Computed values

O24 Ti7 Zr5 (space group Pc) by DFT (r2SCAN) => elastic constant (C46) 0.1 GPa
Co1 Mn3 (space group P-1) by DFT (r2SCAN) => elastic constant (C45) 38.0 GPa, elastic constant (C46) -2.6 GPa, elastic constant (C56) 12.8 GPa